First-principles data

We ran SevenNet-0 (machine-learned potential) on orthorhombic ordered Ta0.5Nb0.5Co2 [Pmma, no. 51] ((2+2) SL) and found that its G_VRH is 55.11 GPa, its E_Hill is 151.8 GPa, its Poisson's ratio (Hill) is 0.377, its polycrystalline longitudinal sound velocity is 5.024 km/s, its speed of sound (shear waves, polycrystal) is 2.233 km/s and its Debye temperature ΘD from the average sound velocity is 321.0 K.

When monoclinic PPd5 [C2/m, no. 12] is calculated with MACE-MPA-0 (machine-learned potential), the G_VRH is 24.39 GPa, the E_Hill is 69.00 GPa, the Poisson's ratio (Hill) is 0.414, the polycrystalline longitudinal sound velocity is 4.033 km/s, the speed of sound (shear waves, polycrystal) is 1.542 km/s and the Debye temperature ΘD from the average sound velocity is 210.2 K.

When Sc2Te3 [R-3c] is calculated with PET-OMat-S (machine-learned potential), the G_VRH is 22.21 GPa, the E_Hill is 57.82 GPa, the elastic stiffness c11 is 72.33 GPa, the elastic stiffness c12 is 32.17 GPa, the elastic stiffness c13 is 37.82 GPa and the elastic stiffness c33 is 77.84 GPa.

When monoclinic AgPdSr2 [P2_1/m, no. 11] is calculated with PET-OMat-S (machine-learned potential), the G_VRH is 16.11 GPa, the E_Hill is 41.46 GPa, the Poisson's ratio (Hill) is 0.287, the polycrystalline longitudinal sound velocity is 3.153 km/s, the speed of sound (shear waves, polycrystal) is 1.724 km/s and the Debye temperature ΘD from the average sound velocity is 184.6 K.

We ran DFT (PBEsol) on rhombohedral BeHg6Te7 [R3m, no. 160] and found that its G_VRH is 14.60 GPa, its E_Hill is 39.39 GPa, its elastic stiffness c11 is 63.59 GPa, its elastic stiffness c12 is 33.13 GPa, its elastic stiffness c13 is 30.27 GPa and its elastic stiffness c33 is 77.75 GPa.

When tetragonal LiMgRbSe2 [I-4m2, no. 119] is calculated with DFT (PBEsol), the G_VRH is 13.72 GPa, the E_Hill is 34.58 GPa, the elastic stiffness c11 is 57.77 GPa, the elastic stiffness c12 is 8.67 GPa and the elastic stiffness c13 is 12.13 GPa.

We ran SevenNet-l3i5 (machine-learned potential) on rhombohedral STi2Y [R3m, no. 160] and found that its G_VRH is 20.25 GPa, its E_Hill is 55.14 GPa, its elastic stiffness c11 is 101.0 GPa, its elastic stiffness c12 is 61.37 GPa, its elastic stiffness c13 is 44.37 GPa and its elastic stiffness c33 is 96.57 GPa.

We ran MACE-MPA-0 (machine-learned potential) on orthorhombic Ca2O3Zn [Immm, no. 71] and found that its G_VRH is 41.29 GPa, its E_Hill is 110.9 GPa, its Poisson's ratio (Hill) is 0.342, its polycrystalline longitudinal sound velocity is 6.404 km/s, its speed of sound (shear waves, polycrystal) is 3.136 km/s and its Debye temperature ΘD from the average sound velocity is 448.8 K.